First-principles data

Within r2SCAN meta-GGA, Bi₂Pd₄Zr₃Sb₂ (space group #121) (remark: signs depend on the cell's orientation) is found to have a piezoelectric polarisation per unit strain, e14 of 0.04 C m⁻² and a piezoelectric polarisation per unit strain, e36 of 0.01 C m⁻².
Within r²SCAN+U, VCsF₃ (space group #186) is found to have a ΔHf of -3.04 eV per atom.